Task: estimate the DFT (PBE) result for SnGe2S3 [Cm].
Answer: unit cell volume 283.0 Å³ and number of formula units Z 2

Task: estimate the r2SCANh result for Na3SbTe3 [P213].
Answer: unit cell volume 896.8 Å³ and number of formula units Z 4

Q: What does r2SCAN+rVV10 give for BiCuPdTe3 [P212121]?
A: The unit cell volume (Z = 4) is 644.6 Å³ and the volume per atom is 26.86 Å³.

Q: What does DFT (PBEsol) give for Ge2SnN4 [Pm]?
A: The unit cell volume is 189.3 Å³ and the number of atoms in the cell is 14.

Task: estimate the SevenNet-l3i5 (machine-learned potential) result for AgInHf2O6 [P4/mmm].
Answer: unit cell volume (Z = 1) 136.0 Å³

Task: estimate the BEEF-vdW result for HfV2SnS8 [P2/m] (remark: doubtful: it relaxed to a cell whose proportions differ from the given one's by over 8%).
Answer: unit cell volume (12 atoms) 266.8 Å³

Task: estimate the MACE-MPA-0 (machine-learned potential) result for Sc8S5O7 [C2].
Answer: unit cell volume (40 atoms) 652.1 Å³

Q: What does AM05 give for D022 VNi3?
A: The unit cell volume is 85.69 Å³, the number of atoms in the cell is 8 and the volume per atom is 10.71 Å³.

Q: What does r2SCAN+rVV10 give for Be2SnSiAs4 [P2221]?
A: The unit cell volume (16 atoms) is 326.2 Å³ and the volume per atom is 20.39 Å³.

Task: estimate the PET-MAD-S 1.6 (machine-learned potential) result for akimotoite (MgSiO3) [R-3].
Answer: unit cell volume (hexagonal axes, Z = 6) 262.8 Å³

Q: What does r2SCAN+D3 give for Bi3Te3BrCl2 [P31m]?
A: The unit cell volume is 305.9 Å³ and the number of atoms in the cell is 9.

Task: estimate the SevenNet-0 (machine-learned potential) result for MgZr3Ir2NiAlGa [Pm].
Answer: unit cell volume 157.9 Å³ and number of atoms in the cell 9

Task: estimate the r2SCAN meta-GGA result for Al(HF2)F2 [R3].
Answer: unit cell volume (hexagonal axes, Z = 9) 680.9 Å³ and volume per atom 12.61 Å³

Q: What does r2SCAN meta-GGA give for hexagonal InGaO3?
A: The unit cell volume (Z = 2) is 115.4 Å³.

Q: What does r2SCAN meta-GGA give for α-BiTaO4?
A: The unit cell volume is 332.9 Å³, the number of formula units Z is 4 and the volume per atom is 13.87 Å³.

Task: estimate the PET-OMat-S+D3(BJ) (machine-learned potential) result for Cd3HgTe4 [Cm].
Answer: unit cell volume (16 atoms) 557.2 Å³